La2NiRuO6 in R-3 by r2SCAN+U → effective mass of electrons 2.00 m_0
Cd5SeS4 in R3m by r2SCAN+rVV10 → effective mass of electrons 0.15 m_0
MnPS3 in R-3 by r2SCAN+rVV10 → phonon free energy Fph(50 K) 48 meV/atom, phonon free energy Fph(100 K) 45 meV/atom, phonon free energy Fph(200 K) 31 meV/atom, phonon free energy Fph(298 K) 8 meV/atom, phonon free energy Fph(600 K) -102 meV/atom, phonon free energy Fph(1000 K) -305 meV/atom
Ca4Al2Si2O11 in C2, (100) surface, ending in Ca over half a plane of O and O by r2SCAN meta-GGA → change in distance of the outermost Ca atoms from the slab midplane on relaxation 0.16 Å